Computed values

KNi2S2 (I4/mmm, No. 139) by HSE => computed band gap in one spin channel 3.18 eV
Ag6SeF12 (R-3, No. 148) by HSE => computed band gap in one spin channel 4.08 eV
MnPdIrO6 (P-31c, No. 163) by HSE => computed band gap in one spin channel 3.04 eV
Ba2Pt3SbO12 (R-3m, No. 166) by HSE => computed band gap in one spin channel 3.28 eV
Ag3Mo2O8 (Cmce, No. 64) by HSE => computed band gap in one spin channel 4.02 eV
AgMnSe2 (P-3m1, No. 164) by HSE => computed band gap in one spin channel 2.34 eV
TlNiAtO6 (P312, No. 149) by HSE => computed band gap in one spin channel 0.53 eV
Cu2MnGaS4 (I-42m) by HSE => computed band gap in one spin channel 2.92 eV
ordered CsMg0.5Zn1.5F6 (R-3m, No. 166) by HSE => computed band gap in one spin channel 8.31 eV
Ba2MnSe4 (Pnma) by HSE => computed band gap in one spin channel 2.99 eV
Sr2Ca2MnFe3O12 (Pm, No. 6) by HSE => computed band gap in one spin channel 1.98 eV
UCm4O10 (I4/m, No. 87) by HSE => computed band gap in one spin channel 4.03 eV